Q: What does r2SCAN+U give for HfVO4 (No. 13)?
A: The average linear thermal expansivity at T = 300 K from a full QHA calculation with r2SCAN+U is 6.7 10⁻⁶/K and the absolute ratio of negative- to positive-Grüneisen mode contributions to thermal expansion at 300 K, calculated with r²SCAN+U is 0.00 %.